monoclinic VMoS3Se [Cm]
functional: PBEsol+DMFT
electronic specific-heat coefficient γ: 12.024 mJ/(mol K²)

LaV2Si2C [P4/mmm]
functional: PBEsol+DMFT
electronic specific-heat coefficient γ: 12.900 mJ/(mol K²)

orthorhombic TiV2Ta3Ge3 [Amm2], +2.25% shear strain between [001] and [100]
functional: PBEsol+DMFT
electronic specific-heat coefficient γ: 42.795 mJ/(mol K²)

Fe3GaZn2 [P4/mmm]
functional: PBEsol+DMFT
electronic specific-heat coefficient γ: 112.20 mJ/(mol K²)

tetragonal HfZrNb2Si2 [I4mm]
functional: PBEsol+DMFT
electronic specific-heat coefficient γ: 7.242 mJ/(mol K²)

TaMoW2Co8 [P3m1]
functional: PBEsol+DMFT
electronic specific-heat coefficient γ: 50.36 mJ/(mol K²)

tetragonal Hf2CrNi [P4/mmm], on the lattice of Hf2CrPt
functional: PBEsol+DMFT
electronic specific-heat coefficient γ: 24.344 mJ/(mol K²)

rhombohedral ordered NiSi0.875Ge0.125 [R3]
functional: PBEsol+DMFT
electronic specific-heat coefficient γ: 1.336 mJ/(mol K²)

TiPH [F-43m]
functional: PBEsol+DMFT
electronic specific-heat coefficient γ: 2.931 mJ/(mol K²)

cubic VFeCoGa [F-43m], -1.6% uniaxial strain along [001]
functional: PBEsol+DMFT
electronic specific-heat coefficient γ: 25.136 mJ/(mol K²)

cubic Ti6PdSb [Pm-3]
functional: PBEsol+DMFT
electronic specific-heat coefficient γ: 19.856 mJ/(mol K²)

NbMoW2Ru4Co8 [I4mm], at 5 GPa
functional: PBEsol+DMFT
electronic specific-heat coefficient γ: 35.82 mJ/(mol K²)

rhombohedral Ti2Au2C [R-3m]
functional: PBEsol+DMFT
electronic specific-heat coefficient γ: 4.215 mJ/(mol K²)

NiAs-type NbS [P63/mmc], +3% uniaxial strain along [1-100]
functional: PBEsol+DMFT
electronic specific-heat coefficient γ: 3.736 mJ/(mol K²)

tetragonal Ti2CoPd(110) surface [P4/mmm], 4.0 Å film
functional: PBEsol+DMFT
electronic specific-heat coefficient γ: 17.536 mJ/(mol K²)

trigonal W2Nb2SSe7 [P3m1]
functional: PBEsol+DMFT
electronic specific-heat coefficient γ: 15.89 mJ/(mol K²)